DFT results

Crystal; Space group; Method; Plasma energy [eV]; Square root of the mean-square Fermi velocity [×10⁵ m/s]; Figure of merit ρ_0λ [×10⁻¹⁶ Ω m²]; Minimum plasma energy ħω_p [eV]; Drude plasma energy (maximum over directions) [eV]; Resistivity scaling figure of merit ρλ for the best axis [×10⁻¹⁶ Ω m²]
Ag5Co3F12; P-62m, No. 189; r2SCAN+U; 0.52; 0.44; 85.5; 0.30; 0.79; 37.5
Sc4Pt3Cu; Pm, No. 6; DFT-r2SCAN; 3.32; 3.66; 17.4; 2.52; 3.98; 12.4
Ca2Pd6GeB; R-3m, No. 166; DFT-r2SCAN; 3.70; 4.95; 19.6; 3.19; 4.55; 13.8
Y3Pd12Al; P4/mmm, No. 123; DFT-r2SCAN; 3.45; 3.56; 17.4; 2.83; 3.72; 15.3
LaYCo2Ga2; P-3m1, No. 164; DFT-r2SCAN; 2.64; 2.48; 19.3; 2.27; 2.80; 17.7
La4PtAu; P2_1/m, No. 11; DFT-r2SCAN; 2.36; 2.65; 25.6; 2.04; 2.65; 19.5
AgAu6Al; P4/mmm, No. 123; DFT-r2SCAN; 7.52; 11.2; 10.0; 7.51; 7.54; 9.64
SrPd3In2; P63/mmc; DFT-r2SCAN; 5.54; 7.77; 13.1; 4.44; 6.02; 11.0
La2Ru2GaSn; Cm, No. 8; DFT-r2SCAN; 3.15; 3.55; 18.8; 2.63; 3.69; 15.0
ScHf3Zr4N8; R-3m, No. 166; DFT-r2SCAN; 6.72; 8.32; 9.68; 6.15; 6.99; 9.06
RuAgZn2; P4/mmm, No. 123; DFT-r2SCAN; 4.61; 5.64; 13.9; 3.84; 4.94; 12.0
NbPd2; I4/mmm; DFT-r2SCAN; 4.35; 4.53; 12.9; 4.23; 4.60; 11.0